ordered AlP$_{0.75}$As$_{0.25}$ (Amm2, no. 38) by GFN1-xTB (tight binding) => volume per atom 21.4 A^3/atom